compound, space group, theory, result
BeMn₃O₆, R3, HSE06, calculated bandgap 2.8 eV
Ba₄TeSeI₂, P2/m, r²SCAN+rVV10, optical reflectivity R at 450 nm 7 %; optical reflectivity R at 550 nm 3 %; optical reflectivity R at 633 nm 3 %; optical reflectivity R at 650 nm 4 %